Q: What does r2SCAN+U give for Ba2GdCu3O6 in P4/mmm, no. 123?
A: The maximum IR mode intensity is 1781 km/mol per formula unit, the total integrated infrared absorption intensity per unit volume is 39.96 km/mol per Å³, the fraction of the total IR intensity in the strongest line is 25 % and the maximum zone-center phonon frequency without the nonanalytic correction is 631 cm^-1.